| Formula | Space group | Method | Incompressibility [GPa] |
|---|---|---|---|
| LiCuGa<sub>2</sub> intermetallic | Fm-3m | r2SCAN+rVV10 | 81 |
| RhGeS<sub>3</sub> | P2<sub>1</sub>/m | r2SCAN+rVV10 | 50 |